First-principles data

CuXeI (P4/nmm) | r2SCAN+D4 | conventional cell volume 221.9 Å³ | number of formula units Z 2
PdS₂Cl₆ (P-1) | HSE06+D3 | cell volume V (Z = 1) 241.4 Å³